compound  theory  remark  result
P-4m2 AlInAs2(100) [zincblende (110)] on C2/m As2Te3(201)  r2SCAN+rVV10 with HSE06 band edges  -  valence band offset E_v(AlInAs2) − E_v(As2Te3) -0.37 eV; conduction band offset E_c(AlInAs2) − E_c(As2Te3) 0.36 eV
cuprous oxide (110) covered by arsenic trisulfide (010)  r2SCAN+rVV10 with HSE06 band edges  -  valence band offset E_v(As2S3) − E_v(Cu2O) -1.28 eV; conduction band offset E_c(As2S3) − E_c(Cu2O) -0.53 eV
Pnma YCrO3(100) on I-42d CuAlS2(110)  r2SCAN+rVV10 with HSE06 band edges  -  valence band offset E_v(YCrO3) − E_v(CuAlS2) -1.34 eV; conduction band offset E_c(YCrO3) − E_c(CuAlS2) -0.04 eV
rhombohedral alumina(0001) covered by tin dioxide (100)  r2SCAN+rVV10 with HSE06 band edges  -  valence band offset E_v(SnO2) − E_v(Al2O3) -1.44 eV; conduction band offset E_c(SnO2) − E_c(Al2O3) -6.78 eV
yttrium nitride (100) covered by mercuric fluoride (100)  r2SCAN+rVV10 with HSE06 band edges  -  valence band offset E_v(HgF2) − E_v(YN) -2.03 eV; conduction band offset E_c(HgF2) − E_c(YN) -0.608 eV
strontium metaniobate (011) covered by tetragonal lead titanate (100)  r2SCAN+rVV10 with HSE06 band edges  -  valence band offset E_v(PbTiO3) − E_v(SrNb2O6) 1.27 eV; conduction band offset E_c(PbTiO3) − E_c(SrNb2O6) -0.38 eV
KNdS2(10-14) covered by aluminum phosphide (110)  r2SCAN+rVV10 with HSE06 band edges  4f levels left out  valence band offset E_v(AlP) − E_v(KNdS2) 0.408 eV; conduction band offset E_c(AlP) − E_c(KNdS2) -0.399 eV
I-4 ZnGa2Se4(001) on Pa-3 SrN2O6(100)  r2SCAN+rVV10 with HSE06 band edges  -  valence band offset E_v(ZnGa2Se4) − E_v(SrN2O6) 3.48 eV; conduction band offset E_c(ZnGa2Se4) − E_c(SrN2O6) 0.13 eV
praseodymium nitride (100) covered by ScNiBi(110)  r2SCAN+rVV10 with HSE06 band edges  4f levels left out  valence band offset E_v(ScNiBi) − E_v(PrN) 0.967 eV; conduction band offset E_c(ScNiBi) − E_c(PrN) 0.753 eV
lithium chloride (100) covered by RbLaO2(10-14)  r2SCAN+rVV10 with HSE06 band edges  -  valence band offset E_v(RbLaO2) − E_v(LiCl) 2.31 eV; conduction band offset E_c(RbLaO2) − E_c(LiCl) -0.837 eV
zinc germanium arsenide (110) covered by magnesium germanium arsenide (110)  r2SCAN+rVV10 with HSE06 band edges  not checked against measurements  valence band offset E_v(MgGeAs2) − E_v(ZnGeAs2) -0.37 eV; conduction band offset E_c(MgGeAs2) − E_c(ZnGeAs2) 0.12 eV
molybdenum diselenide (0001) covered by SrNiF6(11-20)  r2SCAN+rVV10 with HSE06 band edges  -  valence band offset E_v(SrNiF6) − E_v(MoSe2) -3.13 eV; conduction band offset E_c(SrNiF6) − E_c(MoSe2) -0.70 eV
yttrium orthovanadate (100) covered by yttrium phosphate (100)  r2SCAN+rVV10 with HSE06 band edges  -  valence band offset E_v(YPO4) − E_v(YVO4) 0.0132 eV; conduction band offset E_c(YPO4) − E_c(YVO4) 3.43 eV
indium phosphide (110) covered by beryllium selenide (110)  r2SCAN+rVV10 with HSE06 band edges  -  valence band offset E_v(BeSe) − E_v(InP) -0.753 eV; conduction band offset E_c(BeSe) − E_c(InP) 1.20 eV
sodium bifluoride (01-12) covered by zinc tungstate (010)  r2SCAN+rVV10 with HSE06 band edges  -  valence band offset E_v(ZnWO4) − E_v(NaHF2) 2.24 eV; conduction band offset E_c(ZnWO4) − E_c(NaHF2) -2.83 eV
Pm-3m RbMnF3(100) on P3121 Te(10-10)  r2SCAN+rVV10 with HSE06 band edges  -  valence band offset E_v(RbMnF3) − E_v(Te) -1.39 eV; conduction band offset E_c(RbMnF3) − E_c(Te) 3.68 eV